First-principles data

| compound | symmetry | functional | remark | result |
|---|---|---|---|---|
| Pb2TeS | R-3m | DFT (r2SCAN) | - | net moment per formula unit 0.00 μB |
| K2Cu3Se4O12 | P-1 | r2SCAN+U | - | net magnetic moment 0.00 μB per formula unit |
| Nb2Fe3Si (niobium iron silicide) | P63/mmc | DFT (r2SCAN) | - | net magnetic moment 0.00 μB per formula unit |
| intermetallic MnPt5Ni6 | P4/mmm | DFT-PBEsol | doubtful: two programs disagree under PBEsol; another spin order may be lower | magnetic moment per formula unit 8.54 μB |
| BiCo6InN2 | P4/mmm | DFT-PBE | another spin order may be lower | magnetic moment 5.67 μB/formula unit |
| Mo3VS2Se6 | P3m1 | DFT-PBEsol | another spin order may be lower | magnetic moment 0.80 μB/formula unit |
| Li2NiPtO4 (lithium nickel platinum oxide) | P2/m | hybrid DFT (HSE06) | - | net magnetic moment 0.00 μB/formula unit |
| CsAsO3 | Cmc21 | DFT (r2SCAN) | - | net moment 0.00 μB/formula unit |
| Ti4InC3 (titanium indium carbide) | R-3m | DFT (r2SCAN) | - | net magnetic moment 0.00 μB/formula unit |
| V2WCo3GaGe2 | Imm2 | DFT (r2SCAN) | - | magnetic moment per formula unit 0.00 μB |
| intermetallic Nb2MoCo | P4/mmm | DFT (r2SCAN) | - | total spin moment per formula unit 1.34 μB |
| intermetallic Sr5Au2Bi5 | C2/m | r2SCAN+rVV10 | - | magnetic moment 0.00 μB/formula unit |
| Ac3GaO (actinium gallium oxide) | Pm-3m | DFT (r2SCAN) | - | total magnetic moment 0.00 μB per formula unit |
| La2Rh3PtAs4 (lanthanum rhodium platinum arsenide) | P-4m2 | DFT (r2SCAN) | - | magnetic moment 0.00 μB/formula unit |
| intermetallic DyPdZn | P-62m | DFT (r2SCAN) | 4f moments left out | magnetic moment per formula unit 0.00 μB |
| Cu2MnS3O9 | P-1 | DFT (r2SCAN) | another spin order may be lower | magnetic moment 4.00 μB per formula unit |